First-principles data

| formula | space group | case | method | electronic specific heat coefficient [mJ/(mol K²)] |
|---|---|---|---|---|
| Ca2Rh3As (calcium rhodium arsenide) | R-3m | - | PBEsol+DMFT | 8.190 |
| intermetallic Y2CoAl3 | Cm | - | PBEsol+DMFT | 13.806 |
| Ca2Ni3As (calcium nickel arsenide) | R-3m | - | PBEsol+DMFT | 8.250 |
| intermetallic Pt4Ni3Sn | I4/mmm | (100) slab, 3.9-Å-thick slab | PBEsol+DMFT | 92.80 |
| intermetallic MgRuIrSn | F-43m | - | PBEsol+DMFT | 3.220 |
| TiCrP8 | C2 | - | PBEsol+DMFT | 19.72 |
| YTi2Al4 | I4/mmm | - | PBEsol+DMFT | 20.433 |
| PtNiSi | F-43m | - | PBEsol+DMFT | 4.527 |
| intermetallic PtCo3Ga4 | R3 | using the PtPd3Ga4 cell parameters | PBEsol+DMFT | 43.976 |
| ScNiAlN | P4/nmm | (100) surface, 5.0 Å film | PBEsol+DMFT | 18.524 |
| ordered TiSi0.5Ge0.5 | Pmc21 | - | PBEsol+DMFT | 1.146 |
| Co2CaSiSb | I4mm | (001) biaxial strain, ε = +2.4% | PBEsol+DMFT | 12.485 |
| TiCo2Si | Fm-3m | - | PBEsol+DMFT | 21.788 |
| HfCoSi (hafnium cobalt silicide) | P4/nmm | - | PBEsol+DMFT | 6.669 |
| intermetallic CoAu2Ni2 | I4mm | using the CoPd2Ni2 cell parameters | PBEsol+DMFT | 81.40 |
| intermetallic V3Ru | Fm-3m | - | PBEsol+DMFT | 6.172 |